We ran r2SCAN meta-GGA on orthorhombic Ni2Cu5Ga (Pbam) and found that its reflectance (450 nm) is 58 %, its reflectance (550 nm) is 65 %, its reflectance (633 nm) is 68 % and its reflectance (650 nm) is 68 %.
When interstitial F in BaCuSF (P4/nmm) (in the growth that favours it most) is calculated with r²SCAN with HSE06 band edges (remark: further charges may be stable), the formation energy with Fermi level at valence band top (charge -1) is 2.01 eV.
When cubic Sr2VWO6 (Fm-3m) is calculated with HSE06 hybrid DFT, the sizes of the largest moments within atomic spheres (V) is 1.91 μB.
When tetragonal Mg4NiCu3 (P4/mmm) is calculated with r2SCAN meta-GGA, the states at the Fermi level per eV per atom of its element (Ni 3d) is 0.56 and the states at the Fermi level per eV per atom of its element (Cu 3d) is 0.058.
We ran r2SCAN meta-GGA on the tetragonal V4Zn5 (100) surface (I4/mmm) and found that its surface energy is 1.79 J/m².
We ran r²SCAN+rVV10 on amorphous C0.51H0.49 (mass density 1.536 g cm⁻³) (remark: a learned potential made the glass; this method failed its lab check; its conductivities tend to be low) and found that its Allen-Feldman thermal conductivity (100 K) is 0.318 W/(m K), its Allen-Feldman thermal conductivity (150 K) is 0.446 W/(m K), its Allen-Feldman thermal conductivity (200 K) is 0.545 W/(m K), its Allen-Feldman thermal conductivity (250 K) is 0.625 W/(m K), its Allen-Feldman thermal conductivity (400 K) is 0.788 W/(m K) and its Allen-Feldman thermal conductivity (500 K) is 0.856 W/(m K).
When a vertical ScOBr/PdSe2 heterostructure of monolayers is calculated with HSE06 with r²SCAN's spin-orbit shift, the theoretical lower sheet's gap is 2.25 eV and the theoretical upper sheet's gap is 4.83 eV.
When olivine-type beryllium aluminate is calculated with SCAN, the bulk modulus is 240 GPa. Experiment gives it a bulk modulus of 242 GPa (olivine, single crystal, 300 K, isothermal, K' fixed at 4, natural sample, high-pressure X-ray diffraction).